Calculated properties

triclinic tin tungsten selenide SnWSe5 (space group #1) by r2SCAN+rVV10 → volume of the conventional unit cell 1397 Å³, number of atoms in the cell 56
cubic Ca-Mg compound CaMg (space group #221) by BLYP → volume of the conventional unit cell 63.16 Å³, number of formula units Z 1
Ga5PAs4 (space group R3m) by PBE → volume of the conventional unit cell (hexagonal axes) 695.0 Å³, number of formula units Z 3
B3 BeSe by LAK → volume of the conventional unit cell (8 atoms) 140.7 Å³, volume per atom 17.59 Å³
tetragonal AgGa5S4Se4 (space group #111) by OFR2 → volume of the conventional unit cell 319.2 Å³, number of atoms in the cell 14
orthorhombic Lu-Mn-Pt compound Lu2MnPt2 (space group #64) by r2SCAN → volume of the conventional unit cell (20 atoms) 399.2 Å³, volume per atom 19.96 Å³
cubic BaSrMgWO6 (space group #216) by PBEsol → volume of the conventional unit cell (Z = 4) 510.1 Å³
monoclinic Co-Pd-Au-Ni compound Co2Pd5AuNi6 (space group #5) by PBEsol → volume of the conventional unit cell 350.6 Å³, number of formula units Z 2
rhombohedral MgGeN2 (space group #166) by PBEsol → volume of the conventional unit cell (hexagonal axes) 113.5 Å³, number of formula units Z 3, volume per atom 9.454 Å³
Cs2CrCl4 (space group Cmce) by r2SCAN+rVV10 → volume of the conventional unit cell (Z = 4) 865.8 Å³
AgMgScCl6 (space group P312) by r2SCAN+rVV10 → volume of the conventional unit cell (Z = 1) 212.3 Å³
monoclinic C12H10O2 (space group #14) by rVV10 → volume of the conventional unit cell 469.5 Å³, number of atoms in the cell 48
rhombohedral calcium iron oxide CaFeO3 (space group #146) by r2SCAN+U → volume of the conventional unit cell (hexagonal axes, 30 atoms) 355.2 Å³
Pr2Ta2O7Cl2 (space group C2/m) by r2SCAN → volume of the conventional unit cell (26 atoms) 387.7 Å³
2H-CuGaO2 (space group #194) by PET-OMat-S (machine-learned potential) → volume of the conventional unit cell (Z = 2) 91.07 Å³
InGa4N5 (space group Cm) by PBEsol → volume of the conventional unit cell 242.1 Å³, number of atoms in the cell 20
rhombohedral Sn-Ga compound Sn5Ga3 (space group #166) by LDA → volume of the conventional unit cell (hexagonal axes) 558.1 Å³, number of formula units Z 3, volume per atom 23.25 Å³
monoclinic Ba2SiS4 (space group #11) by SevenNet-l3i5 (machine-learned potential) → volume of the conventional unit cell 398.1 Å³, number of atoms in the cell 14
trigonal ZrSi2CGe2 (space group #156) by PET-OMat-S (machine-learned potential) → volume of the conventional unit cell (Z = 1) 100.8 Å³
C12H12MnN10O2S2 (space group P21/c) by r2SCAN+rVV10 → volume of the conventional unit cell (Z = 2) 863.5 Å³
Mg2CdZnO4 (space group Pm) by AM05 → volume of the conventional unit cell 104.9 Å³, number of formula units Z 1
orthorhombic zirconium niobium silicide ZrNbSi4 (space group #22) by r2SCAN → volume of the conventional unit cell (24 atoms) 372.0 Å³
BiTe2 (space group C2/m) by HSE12s → volume of the conventional unit cell (12 atoms) 432.8 Å³, volume per atom 36.07 Å³
tetragonal Cu2CdSiSe4 (space group #121) by r2SCAN → volume of the conventional unit cell 358.2 Å³, number of atoms in the cell 16, volume per atom 22.39 Å³